Computed values

YScInN3 (Imm2) | r2SCAN meta-GGA | cell volume (12 atoms) 155.6 Å³
ordered NaTa0.5Nb0.5O3 (R3) | GGA-PBEsol | cell volume V (hexagonal axes, 30 atoms) 356.9 Å³ | volume per atom 11.90 Å³
Mg2ScWS3O3 (P1) | r2SCAN+D3(BJ)-ATM | conventional cell volume (10 atoms) 156.2 Å³ | volume per atom 15.62 Å³
SrS2 (Immm) | LC-ωPBE | conventional cell volume (Z = 2) 158.8 Å³ | volume per atom 26.47 Å³
PdTe (R-3m) | DFT-LDA | unit-cell volume (hexagonal axes, Z = 6) 261.5 Å³
Ba3C (Cmme) | HSEsol+SOC | unit cell volume 643.1 Å³ | number of atoms in the cell 16
W2S3Se (P3m1) | PBE+D3(BJ) | volume of the conventional unit cell 107.9 Å³ | number of formula units Z 1
Sr2Au2Sb (Immm) | r2SCAN+SOC | unit-cell volume 274.1 Å³ | number of formula units Z 2 | volume per atom 27.41 Å³
LiCaCd (Imm2) | r2SCAN meta-GGA | unit-cell volume (Z = 4) 310.0 Å³
Ni2AgCu3Al2 (R3m) | EAM (force field) | cell volume (hexagonal axes) 327.9 Å³ | number of atoms in the cell 24 | volume per atom 13.66 Å³
wurtzite GaAs | r2SCAN meta-GGA | unit cell volume 91.57 Å³ | number of atoms in the cell 4
TiMnMo (Imma) | GGA-PBEsol | volume of the unit cell (Z = 4) 172.1 Å³
YCo2Zn (R3m) | SevenNet-l3i5 (machine-learned potential) | conventional cell volume (hexagonal axes) 202.6 Å³ | number of atoms in the cell 12
Sc6PtGa2 (Immm) | r2SCAN meta-GGA | volume of the unit cell 743.8 Å³ | number of atoms in the cell 36
SrAu5 (R32) | r2SCAN meta-GGA | unit cell volume (hexagonal axes) 398.3 Å³ | number of formula units Z 3
HgSO4 (Pmn2_1) | PBE+D3(BJ) | conventional cell volume 157.9 Å³ | number of formula units Z 2